Mg2Rh3Ti (No. 123)
functional: r²SCAN
second-order elastic constant C11: 259 GPa
second-order elastic constant C12: 111 GPa
second-order elastic constant C13: 99.3 GPa
second-order elastic constant C33: 218 GPa
second-order elastic constant C44: 75.8 GPa
second-order elastic constant C66: 84.5 GPa

Ba2S5ScY (No. 36)
functional: r2SCAN+rVV10 and r2SCAN
second-order elastic constant C44: 31.2 GPa
second-order elastic constant C55: 28.4 GPa
second-order elastic constant C66: 33.5 GPa

AlAuPt6 (No. 123)
functional: r²SCAN
second-order elastic constant C11: 289 GPa
second-order elastic constant C12: 233 GPa
second-order elastic constant C13: 205 GPa
second-order elastic constant C33: 308 GPa
second-order elastic constant C44: 63.0 GPa
second-order elastic constant C66: 97.9 GPa

C4H10CaN2O10 (No. 15)
functional: r2SCAN+rVV10
second-order elastic constant C44: 11.7 GPa
second-order elastic constant C55: 14.9 GPa
second-order elastic constant C66: 16.9 GPa
second-order elastic constant C15: -10.9 GPa
second-order elastic constant C25: -7.9 GPa
second-order elastic constant C35: -8.4 GPa

Ir2WZn (No. 123)
functional: r²SCAN
second-order elastic constant C11: 532 GPa
second-order elastic constant C12: 130 GPa
second-order elastic constant C13: 198 GPa
second-order elastic constant C33: 350 GPa
second-order elastic constant C44: 167 GPa
second-order elastic constant C66: 117 GPa

CuIrZr4 (No. 65)
functional: r²SCAN
second-order elastic constant C11: 202 GPa
second-order elastic constant C12: 112 GPa
second-order elastic constant C13: 111 GPa
second-order elastic constant C22: 176 GPa
second-order elastic constant C23: 106 GPa
second-order elastic constant C33: 205 GPa

Sr3Pd4Si2 (C2/m)
functional: r²SCAN
second-order elastic constant C11: 90.3 GPa
second-order elastic constant C12: 51.2 GPa
second-order elastic constant C13: 43.8 GPa
second-order elastic constant C22: 127 GPa
second-order elastic constant C23: 64.4 GPa
second-order elastic constant C33: 98.9 GPa

Sc2Ti3TaN6 (C2/m)
functional: r²SCAN
second-order elastic constant C46: 25.9 GPa

PtBe5 (F-43m)
functional: r²SCAN
second-order elastic constant C11: 418 GPa
second-order elastic constant C12: 51.8 GPa
second-order elastic constant C44: 169 GPa

GdNiAl4 (Cmcm)
functional: r²SCAN
second-order elastic constant C44: 56.0 GPa
second-order elastic constant C55: 88.1 GPa
second-order elastic constant C66: 73.0 GPa

CGa2OTi4 (No. 164)
functional: r²SCAN
second-order elastic constant C11: 291 GPa
second-order elastic constant C12: 77.3 GPa
second-order elastic constant C13: 104 GPa
second-order elastic constant C33: 280 GPa
second-order elastic constant C44: 116 GPa
second-order elastic constant C14: 12.1 GPa

K4Ge(P2S6)2 (C2/c)
functional: r2SCAN+rVV10
second-order elastic constant C44: 7.0 GPa
second-order elastic constant C55: 12.3 GPa
second-order elastic constant C66: 5.9 GPa
second-order elastic constant C15: 0.7 GPa
second-order elastic constant C25: 2.4 GPa
second-order elastic constant C35: 1.9 GPa

Ag6F2SSe (No. 1)
functional: r²SCAN
second-order elastic constant C45: 1.3 GPa
second-order elastic constant C46: -0.6 GPa
second-order elastic constant C56: -2.6 GPa

Ag2S5Sb2 (No. 2)
functional: r²SCAN
second-order elastic constant C44: 22.0 GPa
second-order elastic constant C55: 12.1 GPa
second-order elastic constant C66: 12.0 GPa
second-order elastic constant C14: 1.5 GPa
second-order elastic constant C15: -7.2 GPa
second-order elastic constant C16: -4.8 GPa

AgInS4Zn2 (No. 121)
functional: r²SCAN
second-order elastic constant C11: 86.5 GPa
second-order elastic constant C12: 58.7 GPa
second-order elastic constant C13: 60.6 GPa
second-order elastic constant C33: 92.0 GPa
second-order elastic constant C44: 32.2 GPa
second-order elastic constant C66: 33.9 GPa

MgFe3(PO4)3 (P1)
functional: r2SCAN+U
second-order elastic constant C45: -2.9 GPa
second-order elastic constant C46: 3.6 GPa
second-order elastic constant C56: 6.3 GPa

CaGa4Pt6 (No. 187)
functional: r²SCAN
second-order elastic constant C11: 242 GPa
second-order elastic constant C12: 143 GPa
second-order elastic constant C13: 138 GPa
second-order elastic constant C33: 218 GPa
second-order elastic constant C44: 57.5 GPa

Cu2CoF6 (Cc)
functional: r2SCAN+U
second-order elastic constant C46: 4.8 GPa

Ba2O2S2Si (No. 11)
functional: r²SCAN
second-order elastic constant C44: 18.6 GPa
second-order elastic constant C55: 23.8 GPa
second-order elastic constant C66: 22.3 GPa
second-order elastic constant C15: -5.0 GPa
second-order elastic constant C25: 3.1 GPa
second-order elastic constant C35: 6.4 GPa

FO2Sb (No. 9)
functional: r²SCAN
second-order elastic constant C46: -43.5 GPa

AuMg2 (No. 62)
functional: r²SCAN
second-order elastic constant C44: 32.1 GPa
second-order elastic constant C55: 16.5 GPa
second-order elastic constant C66: 39.4 GPa

B4CoMn3 (No. 6)
functional: r²SCAN
second-order elastic constant C44: 214 GPa
second-order elastic constant C55: 159 GPa
second-order elastic constant C66: 219 GPa
second-order elastic constant C15: 4.5 GPa
second-order elastic constant C25: 8.1 GPa
second-order elastic constant C35: -1.6 GPa

La3Mg2Zn (P4/mmm)
functional: r²SCAN
second-order elastic constant C11: 52.5 GPa
second-order elastic constant C12: 32.0 GPa
second-order elastic constant C13: 32.9 GPa
second-order elastic constant C33: 44.9 GPa
second-order elastic constant C44: 35.8 GPa
second-order elastic constant C66: 34.6 GPa

AlSiTi (No. 63)
functional: r²SCAN
second-order elastic constant C44: 79.3 GPa
second-order elastic constant C55: 147 GPa
second-order elastic constant C66: 119 GPa